Simulation summary

| formula | symmetry | case | functional | remark | result |
|---|---|---|---|---|---|
| magnesium yttrium oxide MgY2O4 | Imma, orthorhombic | - | HSE | - | min. optical phonon freq. at Γ (imag. as negative) 103.3 1/cm |
| InGa2NSb2 | Cm, monoclinic | - | r²SCAN | - | calculated VBM–CBM gap 0.00 eV |
| Ta2V3CN4 | P3m1, trigonal | - | r²SCAN | - | bulk resistivity at room temperature 41.2 μΩ-cm |
| chromium iron arsenide CrFe3As3 | P2_1/m, monoclinic | - | r2SCAN+rVV10 | - | average volume per atom 14.9 Å³ per atom |
| nickel manganese oxide NiMn4O8 | C2/m, monoclinic | at 300 kelvin | r2SCAN+U | - | 100 × F_cubic/F_harmonic at classical thermal displacements 14; percentage share of four-phonon interactions in the scattering of heat-conducting phonons 6; Wigner coherence term as a percentage of total κ_L 3 |
| Sc3NiRh2Sn3 intermetallic | P-62m, hexagonal | - | r²SCAN | - | avg. Bader charge (Sc) 1.56 e; avg. Bader charge (Ni) -0.81 e; avg. Bader charge (Rh) -1.52 e; avg. Bader charge (Sn) -0.28 e |
| La5MgSn3 intermetallic | P6_3/mcm, hexagonal | - | r²SCAN | - | number of 5p electrons per tin atom in filled states 3.0; centroid of the occupied Sn 5p PDOS (E_F = 0) -1.62 eV |
| Ti5Fe3 | P4/mmm | - | r²SCAN | metallic, and in good metals electrons carry most of the heat | Pugh's ratio B/G 1.93; longitudinal acoustic velocity 6.63 km s⁻¹; shear sound velocity 3.67 km s⁻¹; Debye-averaged speed of sound 4.09 km s⁻¹; T_Debye 509 K; minimum lattice thermal conductivity κ_min 1.4 W/(m·K) |
| hexagonal MoS2(0001)/orthorhombic LaGaO3(110) junction | - | - | r2SCAN+rVV10 | - | interface separation energy 0.378 J/m^2; smallest cross-interface atomic separation 3.06 angstrom; interfacial dipole shift 0.0972 eV |
| orthorhombic Co2Si(001)/columbite MgNb2O6(010) junction | - | - | r2SCAN+rVV10 | this method failed a lab check: work of separation | interface separation energy 1.32 J/m^2 |
| TiNiZn3 intermetallic | Pm-3m, cubic | - | r²SCAN | - | magnitude of the Ni quadrupole coupling constant 5.34 MHz; maximum nickel nuclear quadrupole resonance (NQR) frequency 2.67 MHz |
| Y3Zn2Ga intermetallic | P-3m1, trigonal | under biaxial strain of +0.8% in the (0001) plane | rMS-RPBEl | - | average DOS within approximately ±0.2 eV of the Fermi level 0.813 states/eV per atom |
| rubidium barium tantalum oxide Rb2BaTa2O7 | I4/mmm, tetragonal | - | r2SCAN shifted to the HSE06 gap | - | long-wavelength index of refraction 1.97; electronic contribution to the dielectric constant 3.89; index of refraction n for 589 nm light 2.02; long-wavelength birefringence 0.042; birefringence at 589 nm 0.041; ν_d 32 |
| Pd4Pt4Bi intermetallic | I4/mmm, tetragonal | - | r²SCAN | - | Pt–Pt nearest-neighbor distance 2.76 angstrom; Pd–Pd nearest-neighbor distance 2.78 angstrom; shortest Pd–Bi bond length 2.85 angstrom |
| lutetium vanadium oxide LuVO4 | Cmcm, orthorhombic | - | r²SCAN | - | min. optical phonon freq. at Γ (imag. as negative) 71.33 1/cm; mean high-frequency relative permittivity 3.772; orientationally averaged refractive index in the long-wavelength limit 1.942 |
| praseodymium osmium boride PrOs4B4 | P4_2/n, tetragonal | (001) face, Os2B2-terminated, with Pr beneath | r²SCAN | - | average surface stress (f_xx + f_yy)/2 (positive in tension) 2.8 N/m |